1. BaHf(PO4)2 (P-3), at 300 K: r2SCAN median mean free path of heat-carrying phonons 3.2 nm, median phonon group velocity (heat-carrying modes) 2.2 km s⁻¹, median relaxation time τ of the heat carriers 1.7 ps
2. SnSi2O6 (C2/c), at 600 K: r2SCAN median mean free path of heat-carrying phonons 27 nm, median phonon group velocity (heat-carrying modes) 3.5 km s⁻¹, median relaxation time τ of the heat carriers 7.2 ps
3. hexagonal Cr1 S1 Se1 (P63mc, #186), 600 K: r2SCAN+rVV10 median mean free path of heat-carrying phonons 50 nm, median phonon group velocity (heat-carrying modes) 2.9 km s⁻¹, median relaxation time τ of the heat carriers 12 ps
4. cubic ordered Ba0.25Sr0.75F2 (Pm-3m, #221), 300 K: r2SCAN median mean free path of heat-carrying phonons 35 nm, median phonon group velocity (heat-carrying modes) 2.6 km s⁻¹, median relaxation time τ of the heat carriers 11 ps
5. rhombohedral NiIrF6 (nickel iridium fluoride) (R-3, #148), 300 K: r2SCAN+U median mean free path of heat-carrying phonons 32 nm, median phonon group velocity (heat-carrying modes) 2.8 km s⁻¹, median relaxation time τ of the heat carriers 12 ps
6. trigonal Ca3 S1 Se2 (P-3m1, #164), 300 K: r2SCAN+rVV10 median mean free path of heat-carrying phonons 32 nm, median phonon group velocity (heat-carrying modes) 2.5 km s⁻¹, median relaxation time τ of the heat carriers 13 ps
7. triclinic Cr1 F1 O3 Se1 (P-1, #2), 600 K: r2SCAN+U median mean free path of heat-carrying phonons 22 nm, median phonon group velocity (heat-carrying modes) 3.1 km s⁻¹, median relaxation time τ of the heat carriers 6.0 ps
8. Nd3CuSiS7 (P63), at 600 K: r2SCAN median mean free path of heat-carrying phonons 21 nm, median phonon group velocity (heat-carrying modes) 2.6 km s⁻¹, median relaxation time τ of the heat carriers 8.3 ps
9. monoclinic Ba2 Ca1 Cr2 Cu1 F14 (C2/c, #15), 300 K: r2SCAN+U median mean free path of heat-carrying phonons 13 nm, median phonon group velocity (heat-carrying modes) 2.1 km s⁻¹, median relaxation time τ of the heat carriers 5.6 ps
10. Tl6TeO6 (R-3), at 300 K: r2SCAN median mean free path of heat-carrying phonons 3.5 nm, median phonon group velocity (heat-carrying modes) 1.1 km s⁻¹, median relaxation time τ of the heat carriers 3.7 ps
11. Pt2In3 (P-3m1), at 300 K: r2SCAN median mean free path of heat-carrying phonons 26 nm, median phonon group velocity (heat-carrying modes) 1.8 km s⁻¹, median relaxation time τ of the heat carriers 11 ps
12. trigonal Ba3 Mg1 Nb1 O9 Ta1 (P3m1, #156), 300 K: r2SCAN median mean free path of heat-carrying phonons 35 nm, median phonon group velocity (heat-carrying modes) 2.9 km s⁻¹, median relaxation time τ of the heat carriers 10 ps
13. trigonal InGaIrO6 (indium gallium iridium oxide) (P-31c, #163), 600 K: r2SCAN median mean free path of heat-carrying phonons 26 nm, median phonon group velocity (heat-carrying modes) 2.8 km s⁻¹, median relaxation time τ of the heat carriers 9.1 ps
14. ZrSnO3 (R-3), at 300 K: r2SCAN+rVV10 median mean free path of heat-carrying phonons 120 nm, median phonon group velocity (heat-carrying modes) 3.1 km s⁻¹, median relaxation time τ of the heat carriers 40 ps
15. orthorhombic LuCuS2 (lutetium copper sulfide) (Pnma, #62), 300 K: r2SCAN median mean free path of heat-carrying phonons 33 nm, median phonon group velocity (heat-carrying modes) 2.1 km s⁻¹, median relaxation time τ of the heat carriers 14 ps
16. RuGa2 (Fddd), at 300 K: r2SCAN median mean free path of heat-carrying phonons 21 nm, median phonon group velocity (heat-carrying modes) 2.7 km s⁻¹, median relaxation time τ of the heat carriers 6.6 ps
17. NiPd3S4 (P42/m), at 300 K: r2SCAN median mean free path of heat-carrying phonons 150 nm, median phonon group velocity (heat-carrying modes) 2.6 km s⁻¹, median relaxation time τ of the heat carriers 55 ps
18. orthorhombic Ga2 Ge1 O4 (Ama2, #40), 300 K: r2SCAN median mean free path of heat-carrying phonons 45 nm, median phonon group velocity (heat-carrying modes) 2.5 km s⁻¹, median relaxation time τ of the heat carriers 16 ps
19. Ag2Cr2SnS6 (C2/m), at 300 K: r2SCAN median mean free path of heat-carrying phonons 36 nm, median phonon group velocity (heat-carrying modes) 2.7 km s⁻¹, median relaxation time τ of the heat carriers 12 ps
20. hexagonal ZnWN2 (zinc tungsten nitride) (P63/mmc, #194), 600 K: r2SCAN median mean free path of heat-carrying phonons 7.7 nm, median phonon group velocity (heat-carrying modes) 2.8 km s⁻¹, median relaxation time τ of the heat carriers 2.6 ps
21. tetragonal Al2 Se4 Te1 (I4/m, #87), 600 K: r2SCAN+rVV10 median mean free path of heat-carrying phonons 26 nm, median phonon group velocity (heat-carrying modes) 2.0 km s⁻¹, median relaxation time τ of the heat carriers 11 ps
22. orthorhombic B5 Cu1 O10 Tm1 (Ibam, #72), 600 K: r2SCAN median mean free path of heat-carrying phonons 4.3 nm, median phonon group velocity (heat-carrying modes) 3.1 km s⁻¹, median relaxation time τ of the heat carriers 1.8 ps